Simulation summary

Fe10CoPd in C2/m, No. 12 / TM (remark: another spin order may be lower) / total magnetic moment per formula unit: 28.26 μB